* Cd2(SO4)(OH)2 [P21/c]: r²SCAN shifted to the HSE06 gap onset of direct absorption at 1 per μm 5.37 eV, theoretical onset above band gap 0.67 eV, onset of direct absorption at 10 per μm 6.53 eV, direct absorption at 589 nm 0.00 per μm, efficiency of an ideal solar cell 0.5 μm thick by direct absorption 0.0 %
* AlAsP (12.5% P)/GaAsP (31.25% P) heterostructure on GaAs(110): HSE06 + spin-orbit coupling electron barrier from the first layer into the second 0.0456 eV, hole barrier from the first layer into the second -0.528 eV, theoretical first layer's gap 1.99 eV, theoretical second layer's gap 1.50 eV
* BaHgSn [P63/mmc], (11-24) surface, ending in BaHgSn over BaHgSn: r²SCAN surface energy 0.60 J/m2
* RaPuCl6 [R-3]: r²SCAN+rVV10 shifted to the HSE06 gap refractive index at long wavelengths 1.77, electronic permittivity 3.12, refractive index at 589 nm 1.81, birefringence at long wavelengths 0.026, birefringence at 589 nm 0.034, Abbe number 22
* Na3IrF6 [P21/c]: r²SCAN shifted to the HSE06 gap refractive index at long wavelengths 1.49, electronic permittivity 2.23, refractive index at 589 nm 1.50, birefringence at long wavelengths 0.004, birefringence at 589 nm 0.004, Abbe number 70
* W6B4C [Pbam]: r²SCAN theoretical band gap 0.00 eV
* (101) AuCu I surface, 11.1 Å thick: WC work function 5.14 eV
* (11-20) Cd2TeS surface [P3m1]: r²SCAN+rVV10 surface energy 0.31 J/m2
* Cs2(SeH)I [P21/m]: r²SCAN+rVV10 hole mass (at 8° from the normal to the bc plane) 2.0 m_e, hole mass (at 8° from c) 4.3 m_e, hole mass (along b) 4.7 m_e
* CoSnSb [Pmn21]: r²SCAN sizes of spin moments (with spin-orbit coupling, Co) 0.69 μB
* CaGaBi2 [P4/mmm]: r²SCAN+rVV10 plasma frequency 6.65 eV, rms Fermi velocity 11.1 ×10⁵ m/s, resistivity times mean free path 13.1 ×10⁻¹⁶ Ω m², lowest plasma frequency 4.21 eV, highest plasma frequency 7.58 eV, resistivity times mean free path along best axis 10.6 ×10⁻¹⁶ Ω m²
* Mg2CdZnSe4 [I-42m], Li-for-Mg substitution (LiMg), in the growth limit that most favours this defect: r²SCAN+rVV10 with HSE06 band edges (remark: further charges may be stable) formation energy with Fermi level in mid gap 0.28 eV